yttrium platinum oxide Y6PtO12 [No. 148] by DFT-r2SCAN -> vibrational entropy (50 K) 21 J/(mol K), vibrational entropy (100 K) 91 J/(mol K), vibrational entropy (200 K) 251 J/(mol K), vibrational entropy (298 K) 390 J/(mol K), vibrational entropy (600 K) 682 J/(mol K), vibrational entropy (1000 K) 916 J/(mol K)
zirconium bromide ZrBr [No. 166] by r2SCAN+rVV10 -> energy above hull 0.0 meV/atom, cohesive energy 4.91 eV/atom, states at Fermi level 0.16 per eV per atom, unenhanced Sommerfeld coefficient 0.74 mJ/(mol K²), density 5.66 g/cm³
intermetallic CaYNi [No. 63] by DFT-r2SCAN -> energy above hull 26 meV/atom, cohesive energy 3.84 eV/atom, states at Fermi level 0.71 per eV per atom, unenhanced Sommerfeld coefficient 5.04 mJ/(mol K²), density 3.82 g/cm³
intermetallic BaCaZn3 [No. 63] by DFT-r2SCAN -> energy above hull 64 meV/atom, cohesive energy 1.91 eV/atom, states at Fermi level 0.80 per eV per atom, unenhanced Sommerfeld coefficient 9.40 mJ/(mol K²), density 4.50 g/cm³